Compound	Symmetry	Case	Functional	Remark	Result
TaC(100)/Bi2Se3 monolayer	-	-	r²SCAN+rVV10	the sheet didn't stay whole	rigid work of separation 0.777 J m⁻²; equilibrium interlayer distance deq 2.861 Å; work function Φ of the contact 3.632 eV; vacuum level shift on adding the 2D layer 0.896 eV
Ga2AlAsTe3	Cm	electrons	HSE06 + spin-orbit coupling	-	Seebeck coefficient (1e+18 cm⁻³ doping, 600 K) -540 μV/K; Seebeck coefficient (1e+19 cm⁻³ doping, 600 K) -346 μV/K; Seebeck coefficient (1e+20 cm⁻³ doping, 600 K) -176 μV/K; Seebeck coefficient (1e+21 cm⁻³ doping, 600 K) -62 μV/K
NaSbSe2	R-3m	-	r2SCAN	-	heat of formation -0.72 eV/atom
Ti0.75Hf0.25B2	P6/mmm	random alloy	r2SCAN	-	heat of formation -1.08 eV/atom
2H-silver ferrite	P63/mmc	-	r²SCAN+U	-	rms atomic displacement of silver per Cartesian direction at 298 K 0.095 Å; rms atomic displacement of iron per Cartesian direction at 298 K 0.073 Å; rms atomic displacement of oxygen per Cartesian direction at 298 K 0.077 Å
MgHgSn2AsP3	P1	-	MACE-MPA-0 (machine-learned potential)	-	polycrystalline transverse sound velocity 1.886 km s⁻¹; θD from elastic constants 212.8 K
C6H6O3	P-1	-	r²SCAN+rVV10	-	hole effective mass at 20° from the normal to the ac plane 1.2 m₀; hole mass 13° off the a-axis 3.9 m₀
Fe2CrGe	F-43m	-	r2SCAN	-	electron occupation of the 4p subshell per germanium atom 3.3; centre of gravity of the occupied Ge 4p states with respect to the Fermi energy -4.61 eV
Tl4AsI7	C2/m	-	r²SCAN+rVV10	-	avg. Bader charge (Tl) 0.63 e; avg. Bader charge (As) 0.60 e; avg. Bader charge (I) -0.45 e
Ba3Ge2Te6	I4/mmm	-	r²SCAN+rVV10	-	electric field gradient Vzz at Ge -2.37 ×10²¹ V/m²; asymmetry parameter of the electric field gradient at Ge 0.00; magnitude of CQ(Ge) 11.3 MHz; highest zero-field quadrupole resonance frequency of the Ge nuclei 1.88 MHz
CoSnF7	P21	-	r²SCAN+U+rVV10	-	heat of formation -2.38 eV/atom
Ba3MgRu2O9	P-3m1	-	r²SCAN shifted to the HSE06 gap	-	refractive index in the long-wavelength limit 2.47; electronic dielectric constant 6.12; real refractive index (589 nm) 2.74; long-wavelength refractive-index anisotropy 0.024; optical anisotropy Δn (589 nm) 0.061; E_onset (direct absorption, α = 1/μm) 2.81 eV
La2Ge2Bi	P4/mbm	-	r²SCAN+rVV10	-	L* 79; colour parameter a* -1; yellowness (b*) 4; C* (CIELAB color) 4
K3Zn2F7	I4/mmm	Li dopant on a Zn site	r²SCAN with HSE06 band edges	further charges may be stable	number of unpaired electrons (q = 0) 1; number of unpaired electrons (q = -1) 0.00
Y2PdAu	P4/mmm	-	r2SCAN	-	electric field gradient Vzz at Y 0.09 ×10²¹ V/m²; asymmetry parameter of the electric field gradient at Y 0.00; electric field gradient Vzz at Pd -0.11 ×10²¹ V/m²; asymmetry parameter of the electric field gradient at Pd 0.00
Al5As3Se3	Pmm2	-	r²SCAN+rVV10	-	κL along a at 300 K (BTE, r2SCAN) 23.86 W/m-K; lattice thermal conductivity along the b axis at 300 K (BTE, r2SCAN) 9.78 W/m-K; lattice thermal conductivity κL in the c direction at 300 K from the phonon BTE with the r2SCAN functional 13.16 W/m-K; phonon mean free path at which the normalized cumulative κL reaches 0.5 (BTE with r2SCAN, T = 300 K) 90.6 nm; isotope-pure κph at T = 300 K, averaged over directions (BTE, r2SCAN) 16.52 W/m-K; r2SCAN BTE 4ph share of heat-carrying phonon scattering at T = 300 K 13.2 %